DFT results

According to r²SCAN shifted to the HSE06 gap, AgCuF6Rb2 (space group Fm-3m) has a direct absorption coefficient at 589 nm of 81 per μm and a theoretical maximum power conversion efficiency of a 0.5 μm thick solar cell from direct absorption of 21.9 %.
At the r²SCAN shifted to the HSE06 gap level, ThFe4P12 (space group Im-3) shows a direct absorption coefficient at 589 nm of 1.6 per μm and a theoretical maximum power conversion efficiency of a 0.5 μm thick solar cell from direct absorption of 10.1 %.
At the r²SCAN+U shifted to the HSE06 gap level, Br6Hg2TlU (space group Fm-3m) shows a direct absorption coefficient at 589 nm of 0.49 per μm and a theoretical maximum power conversion efficiency of a 0.5 μm thick solar cell from direct absorption of 18.9 %.
According to r²SCAN shifted to the HSE06 gap, CoRuSnTa (space group F-43m) has a direct absorption coefficient at 589 nm of 14 per μm and a theoretical maximum power conversion efficiency of a 0.5 μm thick solar cell from direct absorption of 10.1 %.